Computed values

r2SCAN+rVV10 predicts that ZnInAsTe in R3m has an energy above the convex hull of 10 meV atom⁻¹, an atomization energy per atom of 2.91 eV/atom, a mass per unit volume of 5.64 g/cm^3 and a SOC-corrected formation energy of -0.433 eV/atom.
DD-r2SCANH with spin-orbit coupling gives WMoS4 in P-6m2 an E_g^dir − E_g (DD-r2SCANH) of 0.36 eV.
PBEsol gives the (111) surface of TiTaRu2 in Fm-3m a workfunction of 3.76 eV.
r2SCAN+rVV10 predicts that the P-4m2 CdZnTe2(112) [zincblende (110)]/P-4m2 InGaSb2(100) [zincblende (110)] interface, fit 4 (remark: not checked against measurements) has a barrier height for holes going from CdZnTe2 to InGaSb2 of -0.65 eV and a barrier height for electrons going from InGaSb2 to CdZnTe2 of 0.61 eV.
r2SCAN gives Zr6CON in P42nm a Fermi-level density of states of 0.47 per eV per atom.
r2SCAN predicts that Ba2O(SO4) in C2/m has an E_g (r2SCAN, no SOC) of 4.00 eV.
r2SCAN+rVV10 predicts that Li4MnSn2Se7 in Cc has a shear elastic modulus of 13.1 GPa, an E of 34.7 GPa, a Poisson's ratio of 0.33, a mass per unit volume of 4.12 g/cm^3, a B of 33.0 GPa and a universal anisotropic index of 0.20. Experiment gives Li4MnSn2Se7 (Cc) a density of 4.132 g/cm³ (monoclinic, 100 K, X-ray density).
r2SCAN gives Y5Ga2Sb in I4/mcm a real permittivity ε′ at 633 nm of -1.3 and an ε″(633 nm) of 15.